We ran r2SCAN+U on CaNi2Fe(PO4)3 (Imma) and found that its occupation n_2p per O atom is 5.1 and its oxygen 2p band centre (filled states only, valence band top at zero) is -3.41 eV.
When CaPtNpO6 (P-31c) is calculated with r2SCAN, the occupation n_2p per O atom is 4.7 and the oxygen 2p band centre (filled states only, valence band top at zero) is -3.04 eV.
We ran r2SCAN on CaLa2Sn9 (P4/mmm) and found that its occupation n_5p per Sn atom is 2.5 and its occupied Sn 5p band center relative to the Fermi level is -2.84 eV.
We ran r2SCAN on CaGaGe (Pnma) and found that its occupation n_4s per Ga atom is 1.3, its occupied Ga 4s band center relative to the Fermi level is -6.32 eV, its occupation n_4p per Ga atom is 2.2, its occupied Ga 4p band center relative to the Fermi level is -3.85 eV, its occupation n_4s per Ge atom is 1.5 and its occupied Ge 4s band center relative to the Fermi level is -8.63 eV.